DFT results

cubic ZrNi4Ag (F-43m) by PBEsol → unit cell volume (Z = 4) 306.9 Å³
orthorhombic Pb2Si2GeC3 (Amm2) by r2SCAN → unit cell volume 271.9 Å³, number of formula units Z 2
monoclinic Zr4Pd3PtGe4 (Pm) by r2SCAN → unit cell volume (12 atoms) 205.6 Å³
tetragonal Zn3FeO4 (I-42m) by r2SCAN → unit cell volume (16 atoms) 191.2 Å³
monoclinic TaSe3 (P21/m) by r2SCAN+D4 → unit cell volume 525.8 Å³, number of atoms in the cell 24
WC-type TaAs by PET-MAD-S 1.6 (machine-learned potential) → unit cell volume 34.70 Å³, number of formula units Z 1, volume per atom 17.35 Å³
hexagonal Ru2Ge (P-62m) by HISS+SOC → unit cell volume 124.5 Å³, number of formula units Z 3
hexagonal SrSn3O4 (P-62c) by HSE06 → unit cell volume (Z = 2) 291.7 Å³